When H6IrNa2O6 in P-1 is calculated with r2SCAN+rVV10 and HSE06 (remark: has imaginary modes), the electronic permittivity is 2.92, the refractive index is 1.71, the birefringence is 0.104, the reflectance below the gap is 0.069, the electronic polarisability is 12.4 Å³ per formula unit and the highest polar longitudinal frequency is 3745 cm-1.

When the (100) facet of Ge2Ni3 in Pmma (terminated by 2 Ni over NiGe2) is calculated with r2SCAN, the work function is 4.48 eV.

We ran r2SCAN+rVV10 with HSE06 band edges on aluminum on the copper site in AgAl2CuTe4 in I-4 and found that its transition level above valence band (+2/0) is 1.16 eV, its transition level below conduction band (+2/0) is 0.96 eV, its transition level above valence band (0/-2) is 2.07 eV and its transition level below conduction band (0/-2) is 0.05 eV.

When the (101) facet of DyFeTc in Imma is calculated with r2SCAN, the work function is 3.02 eV.

When a crystalline Ag3Pt/a-ZrO2 gate stack is calculated with r2SCAN (remark: a learned potential made the glass), the work function of the parted electrode is 4.685 eV and the unrelaxed work of separation is 0.641 J/m².

We ran BEEF-vdW on the (110) facet of CrZnZr2 in P4/mmm (film thickness 6.9 Å) and found that its work function is 4.28 eV.

We ran r2SCAN on Li3Mg2Pt3CdBi3 in I-4m2 and found that its volume is 18.7 Å³/atom.

We ran r2SCAN on TaMnFeCo in F-43m and found that its elastic constant (C11) is 278 GPa, its elastic constant (C12) is 172 GPa and its elastic constant (C44) is 123 GPa.

When Al2Pt5Y in I4/mmm is calculated with PBEsol + spin-orbit coupling, the plasma energy is 3.8 eV, the root mean square Fermi speed is 0.65 ×10⁶ m/s, the states of both spins at Fermi level is 0.20 per eV per atom, the electron phonon coupling lambda is 0.16, the transport electron phonon coupling is 0.16 and the phonon energy below which half of the transport coupling lies is 12 meV.

We ran r2SCAN+rVV10 on Bi2U in P4/nmm and found that its band centre from the Fermi level (filled shells, Bi 6p) is -2.34 eV.

We ran r2SCAN on GaLu4Zn3 in P4/mmm and found that its volume is 20.8 Å³/atom.

When AsRb3Se16 in Fd-3 is calculated with r2SCAN+rVV10 shifted to the HSE06 gap, the direct absorption at 589 nm is 5.9 per μm and the efficiency of an ideal solar cell 0.5 μm thick by direct absorption is 21.6 %.

We ran r2SCAN+rVV10 on MnNaRbS3 in P-1 and found that its magnetisation is 0.25 T and its spin polarisation at Fermi level is 100 %.

When As2Bi4S3 in P-3m1 is calculated with HSE06 with spin-orbit coupling, the theoretical band gap is 0.09 eV.

We ran r2SCAN on NiPt4Cu in P4/mmm and found that its reflectance (450 nm) is 64 %, its reflectance (550 nm) is 69 %, its reflectance (633 nm) is 72 % and its reflectance (650 nm) is 73 %.

When Au4In3Sb in Pmm2 is calculated with r2SCAN, the states at the Fermi level is 0.32 per eV per atom.

We ran r2SCAN on NiRhSb2Sr in P4/nmm and found that its site moments (Rh) is 0.32 μB.

We ran HSE06 on Pb2S3TeZn2 in Amm2 (under 1 GPa pressure) and found that its volume is 27.4 Å³/atom.

When CuPt-ordered AsIn2P in R3m is calculated with r2SCAN + spin-orbit coupling (remark: The undoped crystal's own electrons and holes change the coefficient by 10 μV/K or more up to 10¹⁸ per cm³ at 600 K and up to 10¹⁹ at 900 K, and the second set's often at heavier doping and lower temperature too. Those values, of which some even have their sign reversed, hang on the gap, and on giving electrons and holes the same relaxation time. r2SCAN usually makes a gap too narrow. HSE06 gives these bands a gap of 0.74 eV), the undoped conductivity over relaxation time (300 K) is 0.00012 ×10¹⁸ per Ω m s, the undoped conductivity over relaxation time (600 K) is 0.031 ×10¹⁸ per Ω m s and the undoped conductivity over relaxation time (900 K) is 0.25 ×10¹⁸ per Ω m s.

When CaCl6CsTb in P312 is calculated with r2SCAN+rVV10, the electron mass (in the ab plane) is 4.4 m_e and the electron mass (along c) is 9.4 m_e.

We ran r2SCAN+rVV10 on Al4CaSe7 in Pmn2_1 and found that its field gradient Vzz (Ca) is -1.76 ×10²¹ V/m², its field gradient's asymmetry (Ca) is 0.64, its quadrupole coupling size (Ca) is 1.74 MHz and its highest NQR line (Ca) is 0.357 MHz.

When Ca3IrGa3 in C2/m is calculated with r2SCAN, the states at the Fermi level is 0.63 per eV per atom.

When holes in the valence band of Ga3N3OZn in P1 is calculated with r2SCAN + spin-orbit coupling, the highest power factor over relaxation time (300 K) is 12 ×10¹⁰ W/(m K² s), the highest power factor over relaxation time (600 K) is 35 ×10¹⁰ W/(m K² s) and the highest power factor over relaxation time (900 K) is 55 ×10¹⁰ W/(m K² s).

When electrons in MgZn3S4 in Pm is calculated with r2SCAN + spin-orbit coupling, the Seebeck coefficient at 600 K (doping 1e+18 per cm³) is -389 μV/K, the Seebeck coefficient at 600 K (doping 1e+19 per cm³) is -200 μV/K and the Seebeck coefficient at 600 K (doping 1e+20 per cm³) is -65 μV/K.